Calculated properties

Within r2SCAN, tetragonal SrLa4Pt4 [I4/m] is found to have an interband ε2 (0.5 eV) of 51, an interband ε2 (0.75 eV) of 30, an interband ε2 (1 eV) of 24, an interband ε2 (1.25 eV) of 28, an interband ε2 (1.5 eV) of 28 and an interband ε2 (2 eV) of 9.5.

Within r2SCAN, orthorhombic Ta3Ni2Pt3 [Immm] is found to have a mean Bader charge (Ta) of 1.33 e, a mean Bader charge (Ni) of -0.26 e and a mean Bader charge (Pt) of -1.15 e.

tetragonal ScMg2 [I4/mmm] was studied in r2SCAN, where its states at the Fermi level per eV per atom of its element (Sc 3d) equals 1.44.

Within r²SCAN+rVV10, monoclinic LaIn2PuTe4 [P2/m] is found to have a formation energy of -1.08 eV/atom.